InCo3Y2 in P6_3/mmc, no. 194 by r²SCAN => crystal density 7.21 g/cm^3, decomposition energy ΔE_d (compound minus competing phases) 122 meV per atom, cohesive energy E_c 4.31 eV per atom, total DOS at the Fermi energy 0.43 per eV per atom
Nb2CS2 in P63/mmc by GGA-PBE => crystal density 4.74 g/cm^3, decomposition energy ΔE_d (compound minus competing phases) 38 meV per atom, cohesive energy E_c 6.48 eV per atom, total DOS at the Fermi energy 0.17 per eV per atom
Ni2Ag3F7 in I4/mmm, no. 139 by r²SCAN+U => crystal density 6.14 g/cm^3, decomposition energy ΔE_d (compound minus competing phases) 30 meV per atom
ReCoBa2O6 in Fm-3m, no. 225 by r²SCAN+U => crystal density 7.71 g/cm^3, decomposition energy ΔE_d (compound minus competing phases) 12 meV per atom